DFT results

With r2SCAN, we obtain for SrErMg₂ (P4/mmm) (remark: 4f moments left out) a net magnetization of 0.1 μB/atom.